When Mn2Fe2Ni2GaAl [P-4m2] is calculated with r2SCAN, the total magnetic moment per atom is 0.80 μB per atom.